With r2SCAN with HSE06 band edges, we obtain for an indium vacancy defect in Ag2InAlO4 [P-3m1, trigonal] (in equilibrium with the host's decomposition products) (remark: further charges may be stable) a formation energy (charge +1, Fermi level at VBM) of 4.24 eV, a formation energy (charge -1, Fermi level at VBM) of 5.30 eV, a formation energy (charge -2, Fermi level at VBM) of 5.92 eV and a formation energy (charge -3, Fermi level at VBM) of 7.15 eV.